According to r2SCAN shifted to the HSE06 gap, AgP4N7 [Pmn21] has a refractive index at 589 nm (along a) of 2.09, a refractive index at 589 nm (along b) of 2.05 and a refractive index at 589 nm (along c) of 2.05.